Computed values

CaAl4O7 (CA2) [C2/c, No. 15]; optB88-vdW; unit cell volume (48 atoms): 604.8 Å³
wurtzite InSb [P63mc]; LDA; unit cell volume: 134.9 Å³; number of atoms in the cell: 4
C8H17B10NO [P21, No. 4]; r2SCAN+rVV10; unit cell volume (Z = 2): 666.0 Å³
CGaZr2 [R3m, No. 160]; r²SCAN; unit cell volume (hexagonal axes): 204.5 Å³; number of atoms in the cell: 12